Computed values

Dy<sub>2</sub>Ga<sub>2</sub>As (R-3m) / PET-OMat, quasi-harmonic to first order, at constant pressure (on a structure that the potential relaxed and DFT didn't) / C<sub>p</sub> at 300 K (MLIP) 122.0 J/(mol K)
CdZnSe2 (P-4m2) / PBEsol / lowest zone-centre optic mode frequency (negative when imaginary) 52.47 cm^-1 / orientation-averaged linear thermal expansion coefficient α<sub>L</sub>(300 K) 5.728 ppm/K / mean Gruneisen parameter ⟨γ⟩ (300 K) 0.636 / isobaric heat capacity C<sub>p</sub> at T = 300 K 95.84 J/(mol K) / S(298.15 K) 159.24 J/(mol K)
rock-salt caesium chloride (CsCl) (Fm-3m) / PET-OMAD-S (machine-learned potential) / orientation-averaged linear thermal expansion coefficient α<sub>L</sub>(300 K) 44.43 ppm/K / mean Gruneisen parameter ⟨γ⟩ (300 K) 1.903 / isobaric heat capacity C<sub>p</sub> at T = 300 K 52.98 J/(mol K) / S(298.15 K) 105.62 J/(mol K); vs experimental value: CsCl (Pm-3m): linear thermal expansion coefficient 44.8 10⁻⁶/K (300 K), Grüneisen parameter 1.97 (at normal volume (V/V0 = 1)); CsCl (cubic, Pm-3m): heat capacity 52.46 J/(mol K), standard entropy 101.2 J/(mol K) (298 K)
Ba2AuBi (Fm-3m) / PBEsol, quasi-harmonic to first order, at constant pressure, with the electrons' part, if any / constant-pressure heat capacity at 300 K calculated with PBEsol 103.2 J/(mol K)
TiAl<sub>2</sub>B<sub>6</sub> (R-3m) / PET-OMAD-S (machine-learned potential) / orientation-averaged linear thermal expansion coefficient α<sub>L</sub>(300 K) 8.682 ppm/K / mean Gruneisen parameter ⟨γ⟩ (300 K) 1.843 / isobaric heat capacity C<sub>p</sub> at T = 300 K 139.77 J/(mol K) / S(298.15 K) 99.27 J/(mol K)
rock-salt strontium monoselenide (SrSe) / PET-OMAD-S (machine-learned potential) / orientation-averaged linear thermal expansion coefficient α<sub>L</sub>(300 K) 18.08 ppm/K / mean Gruneisen parameter ⟨γ⟩ (300 K) 1.674 / isobaric heat capacity C<sub>p</sub> at T = 300 K 49.86 J/(mol K) / S(298.15 K) 82.28 J/(mol K)
AlB2-type scandium diboride (ScB2) (P6/mmm) / PBEsol / orientation-averaged linear thermal expansion coefficient α<sub>L</sub>(300 K) 5.593 ppm/K / mean Gruneisen parameter ⟨γ⟩ (300 K) 1.228 / isobaric heat capacity C<sub>p</sub> at T = 300 K 48.78 J/(mol K) / S(298.15 K) 32.88 J/(mol K); vs experimental value: linear thermal expansion coefficient 7.1 10⁻⁶/K (293 to 873 K, average over directions)
Ti<sub>2</sub>Ge<sub>2</sub>SbTe (P4mm) / a learned potential, harmonic, on a structure that the potential relaxed and DFT didn't / MLIP ratio of the top to the bottom of the first phonon gap (1 if gapless) 1.06 / ZPE (MLIP) 32.2 meV/atom / vibrational contribution to the entropy at T = 298 K (ML potential) 192.0 J/(mol K)